Computed values

Task: estimate the r²SCAN result for RbIO2F2 (rubidium difluoroiodate) [Pca21].
Answer: vibrational entropy (50 K) 35.4 J/(mol K), vibrational entropy (100 K) 81.0 J/(mol K), vibrational entropy (200 K) 148.2 J/(mol K), vibrational entropy (298 K) 196.2 J/(mol K), vibrational entropy (600 K) 290.4 J/(mol K) and vibrational entropy (1000 K) 364.2 J/(mol K)

Task: estimate the r²SCAN+U result for 6H-perovskite Ru2FeBa3O9.
Answer: vibrational entropy (50 K) 27 J/(mol K), vibrational entropy (100 K) 96 J/(mol K), vibrational entropy (200 K) 234 J/(mol K), vibrational entropy (298 K) 346 J/(mol K), vibrational entropy (600 K) 582 J/(mol K) and vibrational entropy (1000 K) 766 J/(mol K)

Q: What does r²SCAN give for ZnCa2AsP [Cmc21]?
A: The vibrational entropy (50 K) is 13.5 J/(mol K), the vibrational entropy (100 K) is 50.0 J/(mol K), the vibrational entropy (200 K) is 115.0 J/(mol K), the vibrational entropy (298 K) is 160.0 J/(mol K), the vibrational entropy (600 K) is 244.0 J/(mol K) and the vibrational entropy (1000 K) is 307.0 J/(mol K).

Q: What does r²SCAN+rVV10 give for CrSb2S6 [C2/m]?
A: The vibrational entropy (50 K) is 23.4 J/(mol K), the vibrational entropy (100 K) is 76.5 J/(mol K), the vibrational entropy (200 K) is 181.8 J/(mol K), the vibrational entropy (298 K) is 260.1 J/(mol K), the vibrational entropy (600 K) is 408.6 J/(mol K) and the vibrational entropy (1000 K) is 522.0 J/(mol K).

Task: estimate the r²SCAN result for PdSbTe [P213].
Answer: vibrational entropy (50 K) 16.5 J/(mol K), vibrational entropy (100 K) 48.6 J/(mol K), vibrational entropy (200 K) 93.6 J/(mol K), vibrational entropy (298 K) 122.1 J/(mol K), vibrational entropy (600 K) 173.7 J/(mol K) and vibrational entropy (1000 K) 211.5 J/(mol K)

Task: estimate the r²SCAN+rVV10 result for Rb3SbS3 [P213].
Answer: vibrational entropy (50 K) 62.3 J/(mol K), vibrational entropy (100 K) 137.2 J/(mol K), vibrational entropy (200 K) 238.7 J/(mol K), vibrational entropy (298 K) 303.8 J/(mol K), vibrational entropy (600 K) 422.8 J/(mol K) and vibrational entropy (1000 K) 511.0 J/(mol K)

Q: What does r²SCAN+rVV10 give for β-potassium ditelluride (K2Te2) [P63/mmc]?
A: The vibrational entropy (50 K) is 44.4 J/(mol K), the vibrational entropy (100 K) is 95.2 J/(mol K), the vibrational entropy (200 K) is 158.4 J/(mol K), the vibrational entropy (298 K) is 197.2 J/(mol K), the vibrational entropy (600 K) is 266.0 J/(mol K) and the vibrational entropy (1000 K) is 316.8 J/(mol K).

Task: estimate the r²SCAN+rVV10 result for In7Te10 [R32].
Answer: vibrational entropy (50 K) 180 J/(mol K), vibrational entropy (100 K) 379 J/(mol K), vibrational entropy (200 K) 639 J/(mol K), vibrational entropy (298 K) 802 J/(mol K), vibrational entropy (600 K) 1095 J/(mol K) and vibrational entropy (1000 K) 1311 J/(mol K)